AgSeF6 (Fm-3m, cubic); DFT-r2SCAN; interband ε2 at 3 eV 0.03; interband ε2 at 5 eV 0.25
Ca-Zn-Ga compound Ca3Zn2Ga4 (C2/m, monoclinic); DFT-r2SCAN; interband ε2 at 0.5 eV 37; interband ε2 at 0.75 eV 33; interband ε2 at 1 eV 24; interband ε2 at 1.25 eV 28; interband ε2 at 1.5 eV 26; interband ε2 at 2 eV 19
Ca2PdGe3 (Fmmm); DFT-r2SCAN; interband ε2 at 0.5 eV 38; interband ε2 at 0.75 eV 23; interband ε2 at 1 eV 10; interband ε2 at 1.25 eV 8.6; interband ε2 at 1.5 eV 8.4; interband ε2 at 2 eV 15
Sr-Pd-Ga compound Sr3Pd3Ga8 (C2/m, monoclinic); DFT-r2SCAN; interband ε2 at 0.5 eV 77; interband ε2 at 0.75 eV 57; interband ε2 at 1 eV 46; interband ε2 at 1.25 eV 39; interband ε2 at 1.5 eV 28; interband ε2 at 2 eV 23